| Formula | Space group | System | Method | Remark | Result |
|---|---|---|---|---|---|
| BiRuTe | P21/c | electrons | r²SCAN + spin-orbit coupling | The undoped crystal's own electrons and holes change the coefficient by 10 μV/K or more up to 10¹⁹ per cm³ at 600 K and up to 10²⁰ at 900 K, and the second set's often at heavier doping and lower temperature too. Those values hang on the gap, and on giving electrons and holes the same relaxation time. r2SCAN usually makes a gap too narrow. HSE06 gives these bands a gap of 0.76 eV | (PF/τ)_max (300 K) 11 ×10¹⁰ W/(m K² s); (PF/τ)_max (600 K) 31 ×10¹⁰ W/(m K² s); (PF/τ)_max (900 K) 50 ×10¹⁰ W/(m K² s) |
| CuPt₂S₄ (copper platinum sulfide) | P2/m | electron carriers | HSE06 + spin-orbit coupling | - | maximum power factor divided by relaxation time at 300 K with a Seebeck coefficient magnitude of at least 100 μV/K 11 ×10¹⁰ W/(m K² s) |
| Rb₂KInF₆ (rubidium potassium indium fluoride) | I4/m | electron carriers | r²SCAN + spin-orbit coupling | - | (PF/τ)_max (300 K) 3.1 ×10¹⁰ W/(m K² s); (PF/τ)_max (600 K) 8.7 ×10¹⁰ W/(m K² s); (PF/τ)_max (900 K) 15 ×10¹⁰ W/(m K² s) |
| LiErGe | P-62m | electrons | HSE06 | - | (PF/τ)_max (300 K) 3.1 ×10¹⁰ W/(m K² s); (PF/τ)_max (600 K) 9.4 ×10¹⁰ W/(m K² s); (PF/τ)_max (900 K) 15 ×10¹⁰ W/(m K² s) |
| Cu₂ZnSiTeS₃ | Cm | electron carriers | HSE06 + spin-orbit coupling | - | maximum power factor divided by relaxation time at 300 K with a Seebeck coefficient magnitude of at least 100 μV/K 2.8 ×10¹⁰ W/(m K² s); maximum power factor divided by relaxation time at 600 K with a Seebeck coefficient magnitude of at least 100 μV/K 14 ×10¹⁰ W/(m K² s); maximum power factor divided by relaxation time at 900 K with a Seebeck coefficient magnitude of at least 100 μV/K 39 ×10¹⁰ W/(m K² s) |
| Ba₂CaIn₂O₆ (barium calcium indium oxide) | I4/mmm | holes | HSE06 + spin-orbit coupling | - | (PF/τ)_max (300 K) 6.7 ×10¹⁰ W/(m K² s); (PF/τ)_max (600 K) 18 ×10¹⁰ W/(m K² s); (PF/τ)_max (900 K) 31 ×10¹⁰ W/(m K² s) |
| beta-WO₃ | Pbcn | holes | r²SCAN + spin-orbit coupling | - | (PF/τ)_max (300 K) 29 ×10¹⁰ W/(m K² s); (PF/τ)_max (600 K) 58 ×10¹⁰ W/(m K² s); (PF/τ)_max (900 K) 74 ×10¹⁰ W/(m K² s) |
| RbSb₂ (rubidium antimonide) | C2/m | holes | r²SCAN + spin-orbit coupling | The undoped crystal's own electrons and holes change the coefficient by 10 μV/K or more up to 10¹⁸ per cm³ at 600 K and up to 10¹⁹ at 900 K, and the second set's often at heavier doping and lower temperature too. Those values, of which some even have their sign reversed, hang on the gap, and on giving electrons and holes the same relaxation time. r2SCAN usually makes a gap too narrow. HSE06 gives these bands a gap of 0.83 eV | (PF/τ)_max (300 K) 3.7 ×10¹⁰ W/(m K² s); (PF/τ)_max (600 K) 10 ×10¹⁰ W/(m K² s); (PF/τ)_max (900 K) 16 ×10¹⁰ W/(m K² s) |